Simulation summary

Q: What does r2SCAN meta-GGA give for Zr3Sc4RbN8 (space group C2/m, #12)?
A: The net moment is 0.00 μB/atom.

Q: What does r2SCAN meta-GGA give for Fe6GaGe (space group P4/mmm)?
A: The mean Bader basin volume (Fe) is 11.5 Å³, the mean Bader basin volume (Ga) is 13.1 Å³ and the mean Bader basin volume (Ge) is 14.8 Å³.

Q: What does r2SCAN meta-GGA give for Li4Au (space group I4/m, #87)?
A: The elastic constant C33 is 45.54 GPa, the elastic constant C44 is 17.43 GPa, the Poisson's ratio (Hill average) is 0.324, the longitudinal speed of sound in a polycrystal is 3.139 km/s, the transverse speed of sound in a polycrystal is 1.600 km/s and the elastic Debye temperature is 211.9 K.

Q: What does r2SCAN meta-GGA give for Sc2Ba2O5 (space group Pbam, #55)?
A: The isochoric specific heat at 298 K is 0.419 J/(g K).

Task: estimate the r2SCAN meta-GGA result for ZnRuNiNb (space group F-43m, #216).
Answer: volume 13.9 Å³/atom

Q: What does r2SCAN meta-GGA give for Rh2NbGe (space group I4/mmm)?
A: The colour CIELAB (L*) is 77, the colour CIELAB (a*) is 1, the colour CIELAB (b*) is -1 and the colour CIELAB (C*) is 2.

Q: What does PET-OMAD-S (machine-learned potential) give for WVAsP (space group Pmn21, #31)?
A: The volume is 14.5 Å³/atom.

Task: estimate the r2SCAN+rVV10 result for tantalum nitride (10-10) (P-6m2) deposited on cubic bismuth orthosilicate (110) (remark: this method failed a lab check: work of separation).
Answer: work of separation 0.807 J/m²

Q: What does r2SCAN+U give for Fe-1212 (FeCu2YSr2O7) (space group Ima2, #46)?
A: The bulk modulus is 126 GPa.

Q: What does r2SCAN meta-GGA give for RbErSeO3Cl2 (space group P21/c, #14)?
A: The hole mass (at 4° from a) is 11 m_e, the hole mass (along b) is 13 m_e and the hole mass (at 4° from the normal to the ab plane) is 21 m_e.

Task: estimate the r2SCAN+rVV10 result for C14H10Br2Cu2N4 (space group C2/c, #15).
Answer: elastic constant (C11) 13.9 GPa, elastic constant (C12) 6.2 GPa, elastic constant (C13) 10.9 GPa, elastic constant (C22) 18.4 GPa, elastic constant (C23) 10.8 GPa and elastic constant (C33) 58.5 GPa

Q: What does r2SCAN+rVV10 with HSE06 band edges give for a Te antisite on the Se site in ordered Mg0.5Cd0.5Te0.25Se0.75 (space group C2, #5) (site 4c at 0.25 0.24 0.26)?
A: The unpaired electrons (charge +1) is 1 and the unpaired electrons (charge 0) is 0.00.

Q: What does HSE06 hybrid DFT give for interstitial Ta in baddeleyite-type TaON (remark: further charges may be stable)?
A: The transition level above valence band (+5/+4) is 1.16 eV, the transition level below conduction band (+5/+4) is 1.99 eV, the transition level above valence band (+4/+3) is 1.54 eV, the transition level below conduction band (+4/+3) is 1.61 eV, the transition level above valence band (+3/+2) is 2.16 eV and the transition level below conduction band (+3/+2) is 0.99 eV.

Q: What does DFT-LDA give for ordered IrBiSe0.5S0.5 (space group P21, #4)?
A: The energy of formation is -0.33 eV/atom.

Task: estimate the r2SCAN+rVV10 result for ScBr3 (space group R-3c).
Answer: net moment 0.00 μB/atom

Task: estimate the r2SCAN meta-GGA result for Pt4RhV5 (space group P4/mmm, #123).
Answer: states at the Fermi level 0.63 per eV per atom

Task: estimate the r2SCAN, against HSE06's band edges result for a substitutional Se impurity at the Si site in 4H-SiC (space group P63mc, #186).
Answer: defect's donor level, below the conduction-band bottom 0.82 eV, defect's acceptor level, above the valence-band top 2.88 eV and defect's deepest level, from the nearer band edge 1.11 eV

Task: estimate the DFT (PBEsol) result for InLi2RbBr5Cl (space group P1, #1).
Answer: shear modulus (Hill average) 6.99 GPa, Young's modulus (Hill average) 17.91 GPa, highest zone-centre vibration of the computed cell 288.4 cm⁻¹, energy of mixing from RbLi2InCl6 and RbLi2InBr6 in the R-3 structure 0.909 meV/atom, Poisson's ratio (Hill average) 0.281 and longitudinal speed of sound in a polycrystal 2.577 km/s

Task: estimate the r2SCAN meta-GGA result for Al2Ca2SiO7(001) (space group P21, #4) (O-terminated, with CaSiO beneath).
Answer: surface energy 1.76 J/m2

Q: What does r2SCAN meta-GGA give for Pd8Mn2S (space group P4/mmm, #123)?
A: The mean Bader charge (Mn) is 0.97 e, the mean Bader charge (Pd) is -0.20 e and the mean Bader charge (S) is -0.37 e.

Task: estimate the DFT (PBEsol) result for kesterite SnZnAg2S4.
Answer: lowest optical phonon at the zone centre (negative if imaginary) 33.30 cm⁻¹

Q: What does DFT (PBEsol) give for NiY2P (space group Amm2, #38)?
A: The phonon-limited resistivity at 300 K is 76.8 μΩ cm.

Q: What does DFT (PBEsol) give for cubic perovskite TlMnCl3 (space group Pm-3m)?
A: The mean electron mass is 1.35 m_e.

Q: What does rVV10 give for MnCuYTe3 (space group Cmcm, #63) (remark: without LO-TO splitting)?
A: The top optical phonon is 196 cm-1.

Q: What does SevenNet-0 (machine-learned potential) give for GaHg2CuSe4 (space group I-4, #82) (+2.25% shear strain between [110] and [001])?
A: The lowest optical phonon at the zone centre (negative if imaginary) is 29.14 cm⁻¹.

Q: What does r2SCAN meta-GGA give for Ga5PdMg (space group P4/mmm, #123)?
A: The volume is 17.6 Å³/atom.

Task: estimate the r2SCAN meta-GGA result for Cu4Pd5V (space group Pmma, #51).
Answer: volume 13.5 Å³/atom

Task: estimate the r2SCAN+rVV10 result for C9H10ClNO5S (space group P-1, #2).
Answer: distance to the next valence band 0.02 eV

Task: estimate the r2SCAN meta-GGA result for Sr2BiSbO6 (space group P21/c).
Answer: electrons per atom (filled shells, Sb 5p) 1.1, band centre from the valence band top (filled shells, Sb 5p) -4.91 eV, electrons per atom (filled shells, O 2p) 5.2 and band centre from the valence band top (filled shells, O 2p) -2.65 eV

Q: What does HSEsol give for Ca2InO4H3 (space group R3m, #160)?
A: The computed band gap is 1.42 eV.

Task: estimate the r2SCAN+rVV10 shifted to the HSE06 gap result for C7H8ClN3O4 (space group Cc, #9).
Answer: refractive index at long wavelengths 1.82, electronic permittivity 3.31, refractive index at 589 nm 1.93, birefringence at long wavelengths 0.317, birefringence at 589 nm 0.414 and Abbe number 7.4

Q: What does r2SCAN + spin-orbit coupling give for CoFe2Se4 (space group Cm)?
A: The orbital moments (spins along b, Co) is 0.057 μB.